Calculated properties

crystal, space group, theory, result
palmierite-type Sr3V2O8, -, r²SCAN, "cell volume (hexagonal axes, Z = 3) 551.2 Å³; volume per atom 14.13 Å³"
Sc2Zr2Ti3MnP4, Cmm2, r²SCAN, cell volume 784.7 Å³; number of atoms in the cell 48
CsInTe2, I-4m2, r2SCAN+rVV10, conventional cell volume (Z = 2) 316.0 Å³
SrCaCu2N2, P-4m2, r²SCAN, unit-cell volume (6 atoms) 97.14 Å³; volume per atom 16.19 Å³
CdPbTe2, P4/mmm, r²SCAN, unit-cell volume (Z = 1) 126.2 Å³
2H-WSe2, -, OFR2, volume of the conventional unit cell 125.3 Å³; number of atoms in the cell 6
Ni31Si12, P321, vdW-DF-cx, unit cell volume 461.0 Å³; number of formula units Z 1; volume per atom 10.72 Å³
LaScHfO5, Pnnm, r²SCAN, unit cell volume 404.2 Å³; number of atoms in the cell 32; volume per atom 12.63 Å³
CuO, P4_2/m, r2SCAN+U, unit cell volume 160.6 Å³; number of formula units Z 8; volume per atom 10.04 Å³
Zn4PoSe3, I-42m, r²SCAN, volume of the unit cell (16 atoms) 395.7 Å³; volume per atom 24.73 Å³
CaZrNb2B8, Immm, r²SCAN, unit cell volume 239.8 Å³; number of atoms in the cell 24
SiSn, Amm2, PET-OMat-S (machine-learned potential), volume of the conventional unit cell 445.8 Å³; number of atoms in the cell 16
Cu2MgHfS4, P-3m1, GGA-PBE, unit cell volume 170.5 Å³; number of formula units Z 1
YZn3Co2, Cmmm, r²SCAN, conventional cell volume 184.1 Å³; number of atoms in the cell 12
Ag4ZnIn2, C2/m, r²SCAN, conventional cell volume (Z = 2) 268.9 Å³
Pd4BiP, P21/m, r²SCAN, unit cell volume (12 atoms) 206.4 Å³